DFT results

SrPd5 [P6/mmm] | PBEsol | volume of the conventional unit cell: 108.4 Å³ | number of atoms in the cell: 6
ZnGa4As4S [R3m, No. 160] | r2SCAN | unit cell volume (hexagonal axes, Z = 3): 666.3 Å³
YRhGa3Ge [I4mm] | r2SCAN | volume of the unit cell: 440.4 Å³ | number of atoms in the cell: 24 | volume per atom: 18.35 Å³
Ti2Co3IrIn2 [P4/nmm, No. 129] | r2SCAN | cell volume: 231.2 Å³ | number of atoms in the cell: 16
Co3Cu2Ga8 [Cmmm, No. 65] | r2SCAN | unit cell volume: 367.4 Å³ | number of atoms in the cell: 26
VGeSb [I4mm, No. 107] | LDA | unit cell volume (Z = 2): 97.93 Å³
CaBi2ZrO6 [R-3, No. 148] | SCAN+rVV10 | unit cell volume (hexagonal axes): 453.7 Å³ | number of atoms in the cell: 30
L12 NbRh3 | PET-OMat-S (machine-learned potential) | volume of the unit cell (Z = 1): 59.25 Å³
LiCaBi [Pnma, No. 62] | HSE06 | unit cell volume (Z = 4): 311.7 Å³
Ca6SeS5 [P-62m, No. 189] | PBEsol | cell volume: 278.0 Å³ | number of atoms in the cell: 12 | volume per atom: 23.16 Å³
MnAlAsSe [R3m, No. 160] | r2SCAN | conventional cell volume (hexagonal axes, 48 atoms): 1143 Å³ | volume per atom: 23.81 Å³
NbWS4 [P-6m2, No. 187] | GFN1-xTB (tight binding) | unit cell volume: 100.7 Å³ | number of formula units Z: 1
Zn2FeSi [Fm-3m, No. 225] | PBE (remark: not the ground state) | conventional cell volume: 222.4 Å³ | number of formula units Z: 4 | volume per atom: 13.90 Å³
Sc2Ni2Cu [C2/c, No. 15] | r2SCAN | unit cell volume (20 atoms): 303.4 Å³
PbSb2O6-type CaSb2O6 [P-31m] | r2SCAN | conventional cell volume (Z = 1): 120.4 Å³
V3Mn6ZnCd2 [Cmmm, No. 65] | SevenNet-0 (machine-learned potential) (remark: doubtful: it relaxed to a cell whose proportions differ from the given one's by over 8%) | cell volume: 334.7 Å³ | number of atoms in the cell: 24 | volume per atom: 13.95 Å³